Calculated properties

[r²SCAN] Pb6As2S11 (P-3): density = 4.95 g/cm³, energy above competing phases = 131 meV/atom, cohesive energy = 3.24 eV/atom
[r²SCAN] Li2ZnO2 (Cc): density = 3.96 g/cm³, energy above competing phases = 57 meV/atom, cohesive energy = 3.87 eV/atom